Computed values

Compound & Space group & Theory & Result \\
\hline
orthorhombic Os1 S3 Zn1 & Pmc2$_{1}$ & r2SCAN meta-GGA & conventional cell volume (10 atoms) 180.7 Å³ \\
triclinic Hf1 In1 S5 Sc1 & P$\bar{1}$ & r2SCAN+rVV10 & conventional cell volume (Z = 6) 1071 Å³ \\
tetragonal Al2 O1 Sc4 & I4/mmm & DFT (PBEsol) & conventional cell volume (Z = 2) 265.0 Å³; volume per atom 18.93 Å³ \\
wurtzite CuCl & P63mc & PBE+D4 & conventional cell volume (4 atoms) 76.68 Å³; volume per atom 19.17 Å³ \\